compound	symmetry	theory	result
BiNaF2Cl2	P4mm	PBE+D3	conventional cell volume (6 atoms) 108.0 Å³; volume per atom 17.99 Å³
Mn3N2 (manganese nitride)	R-3c	DFT (r2SCAN)	cell volume V (hexagonal axes) 301.3 Å³; number of atoms in the cell 30; volume per atom 10.04 Å³
ordered AlAs0.75P0.25	P-43m	DFT (PBEsol)	unit cell volume 178.0 Å³; number of atoms in the cell 8; volume per atom 22.25 Å³
TaAu2Al intermetallic	P63/mmc	DFT (PBEsol)	unit cell volume 138.1 Å³; number of formula units Z 2; volume per atom 17.26 Å³